Computed values

Formula  Symmetry  Functional  Remark  Result
TlPaO3  Pm-3m  r2SCAN  -  theoretical smallest valence-to-conduction band separation at the same k-point 3.31 eV
L12 zirconium trialuminide  -  LDA  without LO-TO splitting  highest Γ-point phonon frequency 333 cm-1
LaH(CN2)  P21/m  r2SCAN  -  ρ 4.55 g/cm^3; energy above the convex hull of competing phases -9 meV per atom; atomisation energy per atom 5.58 eV atom⁻¹
triclinic FePSe3  No. 2  r²SCAN+rVV10  -  heat of formation -0.25 eV atom⁻¹